r2SCAN+rVV10 gives Tl₃PbZrTe₄I [P2₁/c, No. 14] a conventional cell volume of 1387 Å³, a number of atoms in the cell of 40 and a volume per atom of 34.67 Å³. MACE-MPA-0 (machine-learned potential) gives Na₂TaNbO₆ [Pm, No. 6] (remark: doubtful) a conventional cell volume of 129.1 Å³, a number of formula units Z of 1 and a volume per atom of 12.91 Å³. DFT (r2SCAN) predicts that Nb₂ZrTiN₄ [P4mm, No. 99] has a conventional cell volume of 86.53 Å³ and a number of formula units Z of 1. DFT (r2SCAN) predicts that RbLiSnCl₆ [P312, No. 149] has a conventional cell volume (9 atoms) of 271.1 Å³. DFT (PBE) predicts that TbOH [F-43m] has a conventional cell volume of 152.2 Å³ and a number of atoms in the cell of 12. DFT (PBE) predicts that CdHgTe₂ [P3m1, No. 156] has a conventional cell volume of 146.5 Å³, a number of atoms in the cell of 4 and a volume per atom of 36.62 Å³. r2SCAN+rVV10 gives TlBiS₂ [R3̄m, No. 166] a conventional cell volume (hexagonal axes, Z = 3) of 321.0 Å³ and a volume per atom of 26.75 Å³. DFT-LDA gives Ruddlesden-Popper Sr₂HfO₄ a conventional cell volume (Z = 2) of 204.3 Å³. DFT (r2SCAN) predicts that In₄TeS₃ [Pm, No. 6] has a conventional cell volume of 218.5 Å³, a number of formula units Z of 1 and a volume per atom of 27.31 Å³. DFT (r2SCAN) predicts that Na₃BiAs₆Se₁₂ [P3̄, No. 147] has a conventional cell volume (22 atoms) of 615.9 Å³. hybrid DFT (HSE06) gives BiBO₃ [R3c, No. 161] a conventional cell volume (hexagonal axes) of 396.6 Å³ and a number of atoms in the cell of 30. r2SCAN+rVV10 predicts that Sr₄Be₂Sb₂S₃ [P3̄m1, No. 164] has a conventional cell volume of 280.8 Å³ and a number of atoms in the cell of 11. SevenNet-0 (machine-learned potential) predicts that TaRu₃ [Pm3̄m, No. 221] has a conventional cell volume of 59.58 Å³ and a number of atoms in the cell of 4. DFT (r2SCAN) gives CoPt₂Pd [P1̄, No. 2] a conventional cell volume of 57.81 Å³, a number of atoms in the cell of 4 and a volume per atom of 14.45 Å³. DFT (r2SCAN) gives CaPd₂Sb [Pnma, No. 62] a conventional cell volume of 336.8 Å³ and a number of formula units Z of 4. PET-OMAD-S (machine-learned potential) predicts that BaCaAsI [Pmm2, No. 25] has a conventional cell volume of 185.8 Å³, a number of atoms in the cell of 4 and a volume per atom of 46.44 Å³. DFT (r2SCAN) gives LaPt₂Ge₂ [P2₁/c, No. 14] a conventional cell volume of 390.4 Å³ and a number of formula units Z of 4. DFT (PBEsol) gives SnSiO₄ [F222, No. 22] a conventional cell volume of 835.5 Å³ and a number of formula units Z of 8. DFT (PBE) predicts that rutile TiO2 [P42/mnm] has a conventional cell volume of 64.04 Å³ and a number of atoms in the cell of 6. DFT (r2SCAN) gives BaPtAu₃ [P6₃/mmc, No. 194] a conventional cell volume of 232.1 Å³ and a number of atoms in the cell of 10. hybrid DFT (HSE06) predicts that SrZrAs₂ [R3̄m, No. 166] has a conventional cell volume (hexagonal axes) of 297.8 Å³, a number of atoms in the cell of 12 and a volume per atom of 24.82 Å³. MACE-MPA-0 (machine-learned potential) gives La₄IrO₇ [C2/m, No. 12] a conventional cell volume of 375.7 Å³, a number of atoms in the cell of 24 and a volume per atom of 15.65 Å³. revPBE gives La₃Si₂ [P4/mbm, No. 127] a conventional cell volume of 285.1 Å³, a number of formula units Z of 2 and a volume per atom of 28.51 Å³. DFT (PBEsol) predicts that ZrPdAl [Imma, No. 74] has a conventional cell volume of 200.6 Å³, a number of atoms in the cell of 12 and a volume per atom of 16.72 Å³. DFT (r2SCAN) predicts that YSc₂Sb [Cmcm, No. 63] has a conventional cell volume (Z = 4) of 410.1 Å³. DFT (r2SCAN) gives LaPt₂Al₃ [C2/m, No. 12] a conventional cell volume (36 atoms) of 681.5 Å³. DFT (r2SCAN) gives AgBaOH [P4/nmm] a conventional cell volume of 128.7 Å³ and a number of formula units Z of 2. DFT (r2SCAN) predicts that VCr₂Rh₉ [P4/mmm, No. 123] has a conventional cell volume of 162.8 Å³ and a number of formula units Z of 1. rVV10 gives ZrMo2S8 [C2/m] a conventional cell volume of 514.9 Å³, a number of formula units Z of 2 and a volume per atom of 23.41 Å³. PBE+U gives Eu₃Ir₄Pb₄ [I4̄3m, No. 217] a conventional cell volume of 575.3 Å³, a number of formula units Z of 2 and a volume per atom of 26.15 Å³. DFT (r2SCAN) predicts that CdGaSbS [R3m, No. 160] has a conventional cell volume (hexagonal axes) of 325.9 Å³, a number of formula units Z of 3 and a volume per atom of 27.16 Å³. DFT (PBEsol) predicts that VCoSi [Pnma] has a conventional cell volume (Z = 4) of 141.3 Å³.